Calculated properties

## tetragonal ordered ZnTe0.2Se0.8 (I-4m2), selenium monovacancy, site 4f at 0 0.5 0.65
HSE06 hybrid DFT results
remark: further charges may be stable
(2+/0) defect level above the top of the valence band: 1.15 eV
(2+/0) defect level below the bottom of the conduction band: 0.92 eV

## Sr3ZnPtO6 (R-3c), Li on Sr's site
r2SCAN with HSE06 band edges results
remark: further charges may be stable
(0/-) defect level above the top of the valence band: 0.78 eV
(0/-) defect level below the bottom of the conduction band: 3.61 eV